Calculations on NbAl (Cmmm) with PET-MAD-S 1.6 (machine-learned potential) yield a unit-cell volume (4 atoms) of 66.46 Å³. Calculations on Hf₂ZnGe (P2₁/m) with r2SCAN yield a unit-cell volume (8 atoms) of 144.9 Å³. Calculations on LiPt (P-6m2) with PBE yield a unit-cell volume (Z = 1) of 27.88 Å³. With PET-OMAD-S (machine-learned potential), we obtain for ZnAl3 (P-6m2) a unit-cell volume (4 atoms) of 63.50 Å³ and a volume per atom of 15.88 Å³. Calculations on CrTaS₂Se₂ (P3m1) with optB88-vdW yield a unit-cell volume (Z = 1) of 119.0 Å³. Calculations on Na₆O₂ClBr (Cmmm) with MACE-MPA-0 (machine-learned potential) (remark: doubtful) yield a unit-cell volume of 400.8 Å³ and a number of formula units Z of 2. Calculations on CaSe₃ (Pmm2) with PBEsol yield a unit-cell volume (Z = 1) of 101.5 Å³. Calculations on Si₃C (Imm2) with HSE06 yield a unit-cell volume of 237.8 Å³ and a number of atoms in the cell of 16.